DFT results

Ba2SrO3 (Immm, No. 71), uniaxial strain ∥ [010]: +1.5% / DD-r2SCANH / theoretical energy band gap 4.8 eV
SrAg3As2 (C2/m) / DFT-HSE06 / theoretical energy band gap 0.0 eV
TlTeI3 (P21/c, No. 14) / DFT-HSE06 / theoretical energy band gap 1.8 eV
YScN2 (Pmmn, No. 59) / rSCAN / theoretical energy band gap 0.5 eV
LaNb2Ir2 (Fmmm, No. 69) / DFT-HSE06 / theoretical energy band gap 0.0 eV
RbKMoS4 (P21/m) / r2SCAN+rVV10 / theoretical energy band gap 1.8 eV
CaYRh6B4 (Pmmm, No. 47) / DFT-r2SCAN / theoretical energy band gap 0.0 eV
ScIrGa (Pnma), (001) surface, 3.7 Å film / DFT-HSE06 / theoretical energy band gap 0.0 eV
Sr5PbSe6 (P-31m, No. 162), lattice parameters set to Sr5PbTe6 values / DFT-HSE06 / theoretical energy band gap 3.0 eV
ordered Hg0.5Mg0.5Se (R3m, No. 160), lattice parameters set to HgMgS2 values / LAK / theoretical energy band gap 1.2 eV
Ag3In2Sn (Cmcm, No. 63) / DFT-r2SCAN / theoretical energy band gap 0.0 eV
Ga4Bi3As (R3m, No. 160) / DFT-HSE06 / theoretical energy band gap 0.0 eV